DFT results

triclinic Cu2Mg3(AsO4)4 [No. 1] by phonons at Γ and the response to a field (r2SCAN+U) -> static permittivity, as AMSET was given it 8.1, polar phonon's effective energy 53 meV